First-principles data

PaPbRb$_{2}$Se$_{4}$ (space group P2/m, No. 10) was studied in r²SCAN+rVV10, where its heat of formation equals -1.39 eV per atom.

Within DFT-PBEsol, Ag$_{8}$TaZr (space group Cmmm, No. 65) is found to have a heat of formation of 0.08 eV per atom.

Ga$_{3}$Pr$_{3}$Ge$_{2}$O$_{10}$S$_{3}$ (space group P$\bar{6}$2c, No. 190) was studied in r²SCANh, where its heat of formation equals -2.38 eV per atom.

Within r²SCAN+rVV10, ordered Rb$_{0.5}$Na$_{0.5}$MnP (space group P4/nmm, No. 129) is found to have a heat of formation of -0.68 eV per atom.

NpAg$_{3}$I$_{2}$Br$_{6}$ (space group C2/m, No. 12) was studied in r²SCAN+rVV10, where its heat of formation equals -0.84 eV per atom.

In$_{2}$Au$_{2}$Pd$_{3}$ (space group C2/m, No. 12) was studied in DFT-r2SCAN, where its heat of formation equals -0.38 eV per atom.

Within DFT-r2SCAN, VK$_{3}$O$_{3}$Se (space group R3c, No. 161) is found to have a heat of formation of -2.15 eV per atom.

Within PET-MAD-S 1.6 (machine-learned potential), ordered Ga$_{1.5}$Al$_{1.5}$BP$_{4}$ (space group R3m, No. 160) is found to have a heat of formation of -0.41 eV per atom.

V$_{3}$Ti$_{2}$C$_{4}$ (space group C2/m, No. 12) was studied in DFT-r2SCAN, where its heat of formation equals -0.74 eV per atom.

Within r²SCAN+U, FeAsO$_{3}$ (space group R$\bar{3}$, No. 148) is found to have a heat of formation of -1.50 eV per atom.

A random mixed crystal of HfSi$_{1.5}$Ge$_{0.5}$ (space group Cmcm, No. 63) was studied in DFT-r2SCAN, where its heat of formation equals -0.53 eV per atom.

Within PET-OMat-S (machine-learned potential), Pd$_{3}$Al (space group Pm$\bar{3}$m, No. 221) is found to have a heat of formation of -0.62 eV per atom.

Nb$_{3}$ScBi$_{6}$O$_{18}$ (space group P1, No. 1) was studied in DFT-r2SCAN, where its heat of formation equals -2.18 eV per atom.

Within DFT-PBEsol, Na2BaSrAs2 (space group P-4m2) is found to have a heat of formation of -0.83 eV per atom.

B$_{17}$C$_{5}$ (space group P1, No. 1) was studied in DFT-r2SCAN, where its heat of formation equals -0.10 eV per atom.

HgCr2S4 (space group Fd-3m) was studied in revPBE, where its heat of formation equals -0.52 eV per atom.